We ran r²SCAN+rVV10 and r²SCAN on Au2BaGeSe2S2 (C2, no. 5) and found that its elastic constant C44 is 12.0 GPa, its elastic constant C55 is 21.8 GPa, its elastic constant C66 is 12.0 GPa, its elastic constant C15 is -8.0 GPa, its elastic constant C25 is -4.9 GPa and its elastic constant C35 is -10.4 GPa. We ran r2SCAN on ZnMg2Ca3 (P4/mmm, no. 123) and found that its elastic constant C11 is 45.5 GPa, its elastic constant C12 is 16.1 GPa, its elastic constant C13 is 25.3 GPa, its elastic constant C33 is 34.1 GPa, its elastic constant C44 is 31.7 GPa and its elastic constant C66 is 19.6 GPa. We ran r²SCAN+U on Ni2K3O4 (P21/m, no. 11) and found that its elastic constant C46 is 8.6 GPa. When Cr3Y2O12 (Fddd, no. 70) is calculated with r2SCAN, the elastic constant C11 is 194 GPa, the elastic constant C12 is 44.0 GPa, the elastic constant C13 is 39.6 GPa, the elastic constant C22 is 98.8 GPa, the elastic constant C23 is 70.4 GPa and the elastic constant C33 is 87.3 GPa. We ran r²SCAN+rVV10 on TaSnS4 (C2/m, no. 12) and found that its elastic constant C11 is 43.5 GPa, its elastic constant C12 is 11.6 GPa, its elastic constant C13 is 32.8 GPa, its elastic constant C22 is 117 GPa, its elastic constant C23 is 24.7 GPa and its elastic constant C33 is 97.1 GPa. We ran r²SCAN+rVV10 on Sn2SeS3 (P-1, no. 2) and found that its elastic constant C11 is 27.8 GPa, its elastic constant C12 is 18.3 GPa, its elastic constant C13 is 15.9 GPa, its elastic constant C22 is 111 GPa, its elastic constant C23 is 30.8 GPa and its elastic constant C33 is 120 GPa. We ran r²SCAN+rVV10 on C14H10ClN3S (P-1, no. 2) and found that its elastic constant C44 is 4.5 GPa, its elastic constant C55 is 6.1 GPa, its elastic constant C66 is 6.1 GPa, its elastic constant C14 is 1.4 GPa, its elastic constant C15 is -1.6 GPa and its elastic constant C16 is -1.4 GPa. We ran r2SCAN on CdSiP2 (I-42d) and found that its elastic constant C11 is 127 GPa, its elastic constant C12 is 58.6 GPa, its elastic constant C13 is 66.9 GPa, its elastic constant C33 is 109 GPa, its elastic constant C44 is 57.9 GPa and its elastic constant C66 is 54.0 GPa. We ran r2SCAN on Al4PtIrBa2 (Amm2, no. 38) and found that its elastic constant C11 is 118 GPa, its elastic constant C12 is 50.0 GPa, its elastic constant C13 is 39.1 GPa, its elastic constant C22 is 153 GPa, its elastic constant C23 is 28.7 GPa and its elastic constant C33 is 83.6 GPa. When BiCoIrO6 (P42nm) is calculated with r²SCAN+U, the elastic constant C11 is 196 GPa, the elastic constant C12 is 142 GPa, the elastic constant C13 is 123 GPa, the elastic constant C33 is 375 GPa, the elastic constant C44 is 77.9 GPa and the elastic constant C66 is 150 GPa. We ran r²SCAN+U on Cr3Zn3O8 (R-3m, no. 166) and found that its elastic constant C11 is 324 GPa, its elastic constant C12 is 138 GPa, its elastic constant C13 is 126 GPa, its elastic constant C33 is 301 GPa, its elastic constant C44 is 51.1 GPa and its elastic constant C14 is 14.5 GPa. We ran r²SCAN+rVV10 on C12H10Cl2N2O4Pd (P-1, no. 2) and found that its elastic constant C44 is 49.5 GPa, its elastic constant C55 is 10.6 GPa, its elastic constant C66 is 9.0 GPa, its elastic constant C14 is -1.6 GPa, its elastic constant C15 is -2.0 GPa and its elastic constant C16 is 1.0 GPa. When C18H14N2O4Zn (C2/c, no. 15) is calculated with r²SCAN+rVV10, the elastic constant C44 is 2.8 GPa, the elastic constant C55 is 8.5 GPa, the elastic constant C66 is 6.2 GPa, the elastic constant C15 is 7.7 GPa, the elastic constant C25 is 4.1 GPa and the elastic constant C35 is 6.6 GPa. When Nb3VO8 (Cm) is calculated with r²SCAN+U, the elastic constant C44 is 38.0 GPa, the elastic constant C55 is 38.8 GPa, the elastic constant C66 is 38.4 GPa, the elastic constant C15 is 2.1 GPa, the elastic constant C25 is 0.4 GPa and the elastic constant C35 is 6.8 GPa. We ran r2SCAN on Sr3P4O13 (P-1, no. 2) and found that its elastic constant C11 is 126 GPa, its elastic constant C12 is 39.1 GPa, its elastic constant C13 is 44.4 GPa, its elastic constant C22 is 93.8 GPa, its elastic constant C23 is 42.1 GPa and its elastic constant C33 is 103 GPa. We ran r²SCAN+rVV10 on Hg2ZnSe3 (Cc) and found that its elastic constant C11 is 85.3 GPa, its elastic constant C12 is 46.6 GPa, its elastic constant C13 is 40.2 GPa, its elastic constant C22 is 87.5 GPa, its elastic constant C23 is 40.7 GPa and its elastic constant C33 is 90.3 GPa.